Calculated properties

Q: What does DFT-PBEsol give for AlPb (P4/mmm, tetragonal) (remark: doubtful)?
A: The D(E) averaged from about 0.4 eV below to about 0.4 eV above E$_F$ is 0.532 states/eV per atom.